Computed values

Formula	Space group	Method	Frequency of the softest zone-centre optic mode with a machine-learning interatomic potential (negative when imaginary) [cm-1]	Highest Γ-point phonon frequency without LO-TO splitting (machine-learning potential) [cm-1]	Minimum phonon frequency over cell-doubling q-points with a machine-learned interatomic potential (negative values denote imaginary frequencies) [cm-1]	Largest imaginary phonon frequency from a machine-learning potential (given as negative, 0 if none) [cm-1]	Maximum phonon frequency (machine-learning potential) [cm-1]	Average vibrational frequency calculated with a machine-learned force field [cm-1]
La₂Mg₃Ge₃	No. 62	PET-MAD, harmonic, on a structure that the potential relaxed and DFT didn't	36	309	20	0	310	156
Cu5Si3	P21/m	PET-MAD, harmonic, on a structure that the potential relaxed and DFT didn't	21	477	8	0	477	211